Calculations on Np3PaK4S8 in R-3m, rhombohedral with r2SCAN+rVV10 yield a states at the Fermi level per eV per atom of its element (Pa 6d) of 0.41, a states at the Fermi level per eV per atom of its element (Pa 5f) of 1.71, a states at the Fermi level per eV per atom of its element (Np 6d) of 0.42, a states at the Fermi level per eV per atom of its element (Np 5f) of 0.14 and a states at the Fermi level per eV per atom of its element (S 3p) of 0.036.
Calculations on AlZnRhHf in F-43m, cubic with DFT-r2SCAN yield a states at the Fermi level per eV per atom of its element (Hf 5d) of 0.61, a states at the Fermi level per eV per atom of its element (Rh 4d) of 0.35, a states at the Fermi level per eV per atom of its element (Zn 3d) of 0.019 and a states at the Fermi level per eV per atom of its element (Al 3p) of 0.21.
With DFT-r2SCAN, we obtain for Au3AgPd4 in P2/m, monoclinic a states at the Fermi level per eV per atom of its element (Pd 4d) of 0.78, a states at the Fermi level per eV per atom of its element (Ag 4d) of 0.048 and a states at the Fermi level per eV per atom of its element (Au 5d) of 0.11.
With DFT-r2SCAN, we obtain for Tl5Ba6 in Immm, orthorhombic a states at the Fermi level per eV per atom of its element (Ba 5d) of 0.36, a states at the Fermi level per eV per atom of its element (Tl 6s) of 0.018 and a states at the Fermi level per eV per atom of its element (Tl 6p) of 0.41.
With DFT-r2SCAN, we obtain for Pt2RhRu in P4mm, tetragonal a states at the Fermi level per eV per atom of its element (Ru 4d) of 1.06, a states at the Fermi level per eV per atom of its element (Rh 4d) of 0.92 and a states at the Fermi level per eV per atom of its element (Pt 5d) of 0.61.
With r2SCAN+rVV10, we obtain for AuBa2As3 in Fmmm, orthorhombic a states at the Fermi level per eV per atom of its element (Ba 5d) of 0.16, a states at the Fermi level per eV per atom of its element (Au 5d) of 0.060, a states at the Fermi level per eV per atom of its element (As 4s) of 0.049 and a states at the Fermi level per eV per atom of its element (As 4p) of 0.41.
Calculations on B20 CoSi in P213 with DFT-r2SCAN yield a states at the Fermi level per eV per atom of its element (Co 3d) of 0.24 and a states at the Fermi level per eV per atom of its element (Si 3p) of 0.034.
With DFT-r2SCAN, we obtain for PdCa5 in Pmma, orthorhombic a states at the Fermi level per eV per atom of its element (Ca 3d) of 0.59 and a states at the Fermi level per eV per atom of its element (Pd 4d) of 0.081.
Calculations on Pd2ThGd in Amm2, orthorhombic with DFT-r2SCAN yield a states at the Fermi level per eV per atom of its element (Gd 5d) of 0.76, a states at the Fermi level per eV per atom of its element (Gd 4f) of 0.038, a states at the Fermi level per eV per atom of its element (Th 6d) of 1.02, a states at the Fermi level per eV per atom of its element (Th 5f) of 0.28 and a states at the Fermi level per eV per atom of its element (Pd 4d) of 0.10.
Calculations on PtTe in Cmcm, orthorhombic with DFT-r2SCAN yield a states at the Fermi level per eV per atom of its element (Pt 5d) of 0.31, a states at the Fermi level per eV per atom of its element (Te 5s) of 0.029 and a states at the Fermi level per eV per atom of its element (Te 5p) of 0.35.
Calculations on CaMg4Au2 in P42/mnm with DFT-r2SCAN yield a states at the Fermi level per eV per atom of its element (Ca 3d) of 0.49 and a states at the Fermi level per eV per atom of its element (Au 5d) of 0.036.
Calculations on Zr3Y in P6_3/mmc, hexagonal with DFT-r2SCAN yield a states at the Fermi level per eV per atom of its element (Y 4d) of 0.42 and a states at the Fermi level per eV per atom of its element (Zr 4d) of 0.68.
With DFT-r2SCAN, we obtain for MnLiH3 in Pmmn, orthorhombic a states at the Fermi level per eV per atom of its element (Mn 3d) of 0.67 and a states at the Fermi level per eV per atom of its element (H 1s) of 0.014.
With DFT-r2SCAN, we obtain for Fe3Co in P21/m a states at the Fermi level per eV per atom of its element (Fe 3d) of 0.39 and a states at the Fermi level per eV per atom of its element (Co 3d) of 0.23.
With DFT-r2SCAN, we obtain for Ru2Ti3 in P4/mmm, tetragonal a states at the Fermi level per eV per atom of its element (Ti 3d) of 0.78 and a states at the Fermi level per eV per atom of its element (Ru 4d) of 0.15.
With r2SCAN+rVV10, we obtain for Bi4Rh2Sr3 in C2/m, monoclinic a states at the Fermi level per eV per atom of its element (Sr 4d) of 0.24, a states at the Fermi level per eV per atom of its element (Rh 4d) of 0.68, a states at the Fermi level per eV per atom of its element (Bi 6s) of 0.028 and a states at the Fermi level per eV per atom of its element (Bi 6p) of 0.33.
With DFT-r2SCAN, we obtain for Y2MnGa10 in I4/mmm a states at the Fermi level per eV per atom of its element (Y 4d) of 0.35, a states at the Fermi level per eV per atom of its element (Mn 3d) of 0.41, a states at the Fermi level per eV per atom of its element (Ga 4s) of 0.048 and a states at the Fermi level per eV per atom of its element (Ga 4p) of 0.17.
With DFT-r2SCAN, we obtain for Ga7Fe5Sc in Imm2, orthorhombic a states at the Fermi level per eV per atom of its element (Sc 3d) of 0.61, a states at the Fermi level per eV per atom of its element (Fe 3d) of 0.63, a states at the Fermi level per eV per atom of its element (Ga 4s) of 0.032 and a states at the Fermi level per eV per atom of its element (Ga 4p) of 0.16.
With DFT-r2SCAN, we obtain for Pd5IrTi6 in Immm, orthorhombic a states at the Fermi level per eV per atom of its element (Ti 3d) of 1.06, a states at the Fermi level per eV per atom of its element (Ir 5d) of 0.22 and a states at the Fermi level per eV per atom of its element (Pd 4d) of 0.22.
Calculations on RuRh2Pt in P4/mmm with DFT-r2SCAN yield a states at the Fermi level per eV per atom of its element (Ru 4d) of 0.90, a states at the Fermi level per eV per atom of its element (Rh 4d) of 0.97 and a states at the Fermi level per eV per atom of its element (Pt 5d) of 0.70.
With r2SCAN+rVV10, we obtain for Sn2GaSb in I-42d, tetragonal a states at the Fermi level per eV per atom of its element (Ga 4s) of 0.00, a states at the Fermi level per eV per atom of its element (Ga 4p) of 0.008, a states at the Fermi level per eV per atom of its element (Sn 5s) of 0.00, a states at the Fermi level per eV per atom of its element (Sn 5p) of 0.006, a states at the Fermi level per eV per atom of its element (Sb 5s) of 0.00 and a states at the Fermi level per eV per atom of its element (Sb 5p) of 0.009.
With DFT-r2SCAN, we obtain for Al6Au2Ba2Si3 in I4mm, tetragonal a states at the Fermi level per eV per atom of its element (Ba 5d) of 0.40, a states at the Fermi level per eV per atom of its element (Au 5d) of 0.062, a states at the Fermi level per eV per atom of its element (Al 3p) of 0.23 and a states at the Fermi level per eV per atom of its element (Si 3p) of 0.23.
Calculations on Ga9Ca5 in Cmcm, orthorhombic with DFT-r2SCAN yield a states at the Fermi level per eV per atom of its element (Ca 3d) of 0.19, a states at the Fermi level per eV per atom of its element (Ga 4s) of 0.026 and a states at the Fermi level per eV per atom of its element (Ga 4p) of 0.19.
Calculations on In6Mg2Sr in Immm, orthorhombic with DFT-r2SCAN yield a states at the Fermi level per eV per atom of its element (Sr 4d) of 0.30, a states at the Fermi level per eV per atom of its element (In 5s) of 0.043 and a states at the Fermi level per eV per atom of its element (In 5p) of 0.35.